Calculated properties

- strontium chlorate in Fdd2, orthorhombic: r²SCAN highest frozen-ion linear electro-optic coefficient 0.36 pm/V